Task: estimate the PBE result for double perovskite LiPr2IrO6.
Answer: formation enthalpy -2.26 eV per atom

Task: estimate the r²SCAN result for LiN3 (lithium azide) in C2/m.
Answer: formation enthalpy -0.16 eV per atom
When it is measured, the formation enthalpy is 10.8 kJ/mol (298 K).

Q: What does PBE give for BaZrCl6 in R-3?
A: The formation enthalpy is -2.14 eV per atom.

Task: estimate the r²SCAN result for Cs4PtH4 in I4/mmm.
Answer: formation enthalpy -0.33 eV per atom

Task: estimate the r2SCAN+rVV10 result for NaZnScTe3 in Cmcm.
Answer: formation enthalpy -1.06 eV per atom

Q: What does PBEsol give for Rh3InN in Pm-3m?
A: The formation enthalpy is -0.09 eV per atom.

Task: estimate the r²SCAN result for LiV2ReO9 in P-3m1.
Answer: formation enthalpy -2.21 eV per atom

Task: estimate the r²SCAN result for Na2Au3Si in R-3m.
Answer: formation enthalpy -0.32 eV per atom

Task: estimate the r²SCAN result for NaCl-type rhodium monohydride (without spin polarization).
Answer: formation enthalpy 0.07 eV per atom

Task: estimate the HSE06+D3 result for AuSCl in P21/m.
Answer: formation enthalpy -0.06 eV per atom

Task: estimate the PBEsol result for MgZnSe2 in P3m1.
Answer: formation enthalpy -0.92 eV per atom

Q: What does optB86b-vdW give for Sr4Bi2Te3I2 in R-3m?
A: The formation enthalpy is -1.42 eV per atom.